Simulation summary

Compound; Space group; Case; Functional; Remark; Result
amorphous Zr0.67Si0.33Ox; -; -; r²SCAN with HSE06's shift; a learned potential made the glass; "calculated Tauc gap 5.353 eV; refractive index at 633 nm 1.948"
rhombohedral Sr4TeS3; R-3m; 300 K; r²SCAN+rVV10; -; "frequency below which heat is carried (50%) 56 cm-1; frequency below which heat is carried (90%) 120 cm-1"
tetragonal Y3Pd2; P4/mbm; -; r²SCAN; -; "permittivity at 633 nm (ε1) -4.9; permittivity at 633 nm (ε2) 16"
tetragonal MnFe2AuN(101) slab; P4/mmm; outermost layer half a plane of MnFe, subsurface FeAuN; r²SCAN; -; "outer atoms move out from slab middle (Mn) -0.20 Å; outer atoms move out from slab middle (Fe) -0.27 Å"
orthorhombic Sr2WO5; Cmcm; -; r²SCAN; -; "electron mass (along a) 1.6 m_e; electron mass (along b) 2.0 m_e; electron mass (along c) 5.1 m_e"
monoclinic Ta5C3; Cm; -; r²SCAN; -; "density 14.82 g/cm³; energy above competing phases 7 meV/atom; cohesive energy 8.53 eV/atom; states at Fermi level 0.31 per eV per atom"
cubic La3Tl; Pm-3m; -; r²SCAN; -; bulk modulus 36 GPa
amorphous silicon aluminum yttrium oxynitride (Si0.47Al0.3Y0.23O1.417N0.212); -; -; a learned potential; -; "density 3.286 g/cm³; number density 77.198 atoms/nm³; mean coordination of the cations 4.684"